ScTiAg$_{4}$ (space group P4/mmm); r²SCAN; field gradient Vzz (Sc) 1.04 ×10²¹ V/m²; field gradient's asymmetry (Sc) 0.00; quadrupole coupling size (Sc) 5.54 MHz; highest NQR line (Sc) 1.19 MHz; field gradient Vzz (Ti) 2.12 ×10²¹ V/m²; field gradient's asymmetry (Ti) 0.00
Ga$_{5}$AlSn (space group P4/mmm); r²SCAN; field gradient Vzz (Al) -0.44 ×10²¹ V/m²; field gradient's asymmetry (Al) 0.00; quadrupole coupling size (Al) 1.56 MHz; highest NQR line (Al) 0.469 MHz; field gradient Vzz (Sn) -1.98 ×10²¹ V/m²; field gradient's asymmetry (Sn) 0.00